Calculated properties

Compound  Space group  Method  Electric field gradient (EFG) Vzz at calcium nuclei [×10²¹ V/m²]  Quadrupole asymmetry parameter for calcium  Modulus of the calcium nuclear quadrupole coupling e²Qq/h [MHz]  Highest zero-field quadrupole resonance frequency of the Ca nuclei [MHz]  Electric field gradient (EFG) Vzz at tellurium nuclei [×10²¹ V/m²]  Quadrupole asymmetry parameter for tellurium
CaGa₂Te₄ (calcium gallium telluride)  I4̄, no. 82  r2SCAN+rVV10  1.84  0.00  1.81  0.388  -29.9  0.72